{"formula": "NiAs-type CoS", "sg": "P63/mmc", "case": "(10-10) surface, 8.6 Å film", "xc": "PBEsol+DMFT", "γ_el [mJ/(mol K²)]": 7.058}
{"formula": "HfIrCoZn", "sg": "No. 216", "xc": "PBEsol+DMFT", "γ_el [mJ/(mol K²)]": 1.716}
{"formula": "MgTiAu4", "sg": "No. 65", "xc": "PBEsol+DMFT", "γ_el [mJ/(mol K²)]": 6.630}
{"formula": "Ni4FeGa5", "sg": "No. 123", "xc": "PBEsol+DMFT", "γ_el [mJ/(mol K²)]": 13.14}
{"formula": "Ti2MnRu", "sg": "Fm-3m", "xc": "PBEsol+DMFT", "γ_el [mJ/(mol K²)]": 13.464}
{"formula": "CuNi3Sn2Sb", "sg": "Cm", "case": "(010) surface, 4.0 Å film", "xc": "PBEsol+DMFT", "γ_el [mJ/(mol K²)]": 21.854}
{"formula": "BaVCoP2", "sg": "No. 119", "case": "pressurized to 6 GPa", "xc": "PBEsol+DMFT", "γ_el [mJ/(mol K²)]": 20.630}
{"formula": "Ti4NbCo5", "sg": "No. 123", "case": "pressurized to 4.5 GPa", "xc": "PBEsol+DMFT", "γ_el [mJ/(mol K²)]": 48.78}
{"formula": "TaMoAs2", "sg": "Imm2", "case": "-2% biaxial strain in the (100) plane", "xc": "PBEsol+DMFT", "γ_el [mJ/(mol K²)]": 3.596}
{"formula": "B2 CoTi", "sg": "No. 221", "xc": "PBEsol+DMFT", "γ_el [mJ/(mol K²)]": 10.816}
{"formula": "La3TiO", "sg": "No. 221", "xc": "PBEsol+DMFT", "γ_el [mJ/(mol K²)]": 14.285}
{"formula": "Rh5Co", "sg": "No. 164", "xc": "PBEsol+DMFT", "γ_el [mJ/(mol K²)]": 36.024}